DFT results

## tetragonal barium gold germanide BaAu6Ge2 (P4/mmm, No. 123)
DFT-r2SCAN results
lightness (L*): 82
colour parameter a*: -2
CIELAB b* (+ yellow, − blue): 0.00
CIELAB chroma C*: 2

## RhSbSe (P213)
PET-MAD-S 1.6 (machine-learned potential) results
wavenumber of the lowest-lying optical phonon at the Brillouin zone centre (negative if imaginary): 97.76 cm^-1
direction-averaged lattice contribution to the thermal conductivity at 300 K: 15.11 W m⁻¹ K⁻¹
direction-averaged lattice contribution to the thermal conductivity at 300 K with every element isotopically pure: 15.76 W m⁻¹ K⁻¹

## Ti3Fe3Ir3Ga2Ge (Imm2), double counting: fixed, bands: pbesol, kelvin: 600
PBEsol+DMFT at 600 K with a fixed double counting results
minimum of the magnetic-ion character at the VBM and at the CBM (DMFT, 0 if gapless or if the gap is set by a wide band): 0.00 %

## rhombohedral CaNiO12P3Ti (R3c, No. 161)
DFT-HSE06 results
largest unsigned sphere-projected magnetic moment among nickel sites: 1.36 Bohr magnetons

## orthorhombic Hf-Zr-V compound HfZrV4 (F222, No. 22)
DFT-r2SCAN results
plasma energy: 1.42 eV
RMS Fermi velocity: 1.15 ×10⁵ m/s
ρ·λ: 32.1 ×10⁻¹⁶ Ω m²
minimum plasma energy ħω_p: 1.09 eV
ħω_p (max): 1.91 eV
ρ × λ (best axis): 19.3 ×10⁻¹⁶ Ω m²

## Y2O3, Si migration by the interstitial mechanism, bixbyite, charge +4
DFT-HSE06 results
remark: this method missed its lab check
migration energy for three-dimensional diffusion: 3.18 eV

## tetragonal Nb-Ta-Co compound Nb5Ta4Co (P4/mmm, No. 123)
DFT-r2SCAN results
electronic DOS in a window of about ±0.2 eV centered on the Fermi energy: 1.155 states/eV per atom

## tetragonal tungsten germanide W5Ge3 (I4/mcm, No. 140)
DFT-r2SCAN results
average energy of a set of vacancies: -0.11 eV

## w-boron nitride(11-20) surface, BN-terminated, with BN beneath, from the bulk band edges
DFT-HSE06 results
surface ionization potential: 7.28 eV

## PbHfO3/LaScO3 interface, strained to PbHfO3 (001)
a dielectric-dependent hybrid with spin–orbit coupling results
valence band offset of the first layer with respect to the second layer: 0.811 eV
calculated bandgap of the first layer: 3.484 eV
calculated bandgap of the second layer: 6.088 eV

## Lu2O3 (R-3c)
DFT-r2SCAN results
√⟨u²⟩ per Cartesian component for Lu at 0 K: 0.029 Å
√⟨u²⟩ per Cartesian component for O at 0 K: 0.054 Å

## Lu2Ni2In (P4/mbm)
DFT-r2SCAN results
N_5d(E_F) of Lu in states/(eV·Lu atom): 0.47
N_4f(E_F) of Lu in states/(eV·Lu atom): 0.004
N_3d(E_F) of Ni in states/(eV·Ni atom): 0.39
N_5s(E_F) of In in states/(eV·In atom): 0.028
N_5p(E_F) of In in states/(eV·In atom): 0.56